Calculated properties

Q: What does r2SCAN give for Ag₂Al₄Ca₃ in C2/m?
A: The ε_2^inter(0.5 eV) is 47, the ε_2^inter(0.75 eV) is 30, the ε_2^inter(1 eV) is 23, the ε_2^inter(1.25 eV) is 28, the ε_2^inter(1.5 eV) is 40 and the ε_2^inter(2 eV) is 19.

Task: estimate the r2SCAN+rVV10 result for a film of disilicon dinitride oxide (110) [Cmc2₁] on zinc sulfide (110) [F-43m].
Answer: work of separation (WoS) 0.81 J m-2, shortest film–substrate distance 1.92 Å and interfacial dipole energy 0.83 eV

Q: What does HSE06 give for Cd₅SSe₃Te in R3m (under an applied pressure of 2 GPa)?
A: The average volume per atom is 28.4 A^3/atom.

Task: estimate the r2SCAN with HSE06 band edges result for the point defect Hᵢ in Ag₂BGaO₄ in I-4.
Answer: E_CBM - E(0/+) 0.04 eV

Q: What does PET-OMat-S (machine-learned potential) give for GeNi₃PdRu₂Si₂ in Amm2?
A: The G_VRH is 75.76 GPa, the aggregate Young's modulus Y (VRH) is 202.4 GPa, the highest Gamma-point phonon wavenumber of the calculated cell is 395.4 cm-1, the energy relative to the composition-weighted average of Pd₃Ni₃GeSi₂ and Ru₃Ni₃GeSi₂ in their P-62m forms is 14.19 meV per atom, the Poisson's ratio ν_H in the Hill approximation is 0.336 and the v_L (polycrystal) is 5.861 km/s.

Q: What does r2SCAN, of the electrons alone, at long wavelengths give for Pb2GeO4 in P42/mbc?
A: The linear birefringence is 0.006 and the refractive index is 2.303.

Task: estimate the r2SCAN+U result for K2MgNp3O12 in P-1.
Answer: total magnetic moment per atom 0.06 μB/atom

Task: estimate the r2SCAN result for In₃Mg₂Pd₄ in P-3m1 (remark: elastically unstable).
Answer: elastic tensor component C11 171 GPa, elastic tensor component C12 91.6 GPa, elastic tensor component C13 63.8 GPa, elastic tensor component C33 164 GPa, elastic tensor component C44 18.7 GPa and elastic tensor component C14 29.7 GPa

Q: What does r2SCAN+rVV10 give for BaCaPtAl in R3m?
A: The elastic tensor component C11 is 46.4 GPa, the elastic tensor component C12 is 35.4 GPa, the elastic tensor component C13 is 11.9 GPa, the elastic tensor component C33 is 32.5 GPa, the elastic tensor component C44 is 5.1 GPa and the elastic tensor component C14 is 3.9 GPa.

Task: estimate the r2SCAN+rVV10 result for C8H10FeN4O6S2 in P-1.
Answer: Fe 3d orbital occupancy per atom 6.2, band center ε_3d − E_VBM of occupied Fe states -2.93 eV, C 2p orbital occupancy per atom 2.0, band center ε_2p − E_VBM of occupied C states -7.20 eV, O 2p orbital occupancy per atom 4.8 and band center ε_2p − E_VBM of occupied O states -5.96 eV

Q: What does r2SCAN give for the (10-11) surface of Mn3CoSi4 in R3?
A: The r2SCAN E_ads(N₂, molecular) is -0.41 eV.

Q: What does r2SCAN with HSE06 band edges give for interstitial O in ZnSO4 in Pnma (in the growth that favours it most) (remark: By its imaginary polar vibration the perfect crystal would distort at 0 K, and these numbers are for the undistorted form)?
A: The defect formation energy ΔH_D,q (q = +1, E_F = E_V) is 1.93 eV, the defect formation energy ΔH_D,q (q = 0, E_F = E_V) is 3.35 eV and the defect formation energy ΔH_D,q (q = -2, E_F = E_V) is 10.12 eV.